Calculated properties

tetragonal HfN2Ti3 (space group P4mm) by PET-OMat-S (machine-learned potential) -> unit cell volume 79.16 Å³, number of formula units Z 1
RuSi2 (space group Fm-3m) by PBE -> unit cell volume (Z = 4) 183.7 Å³, volume per atom 15.31 Å³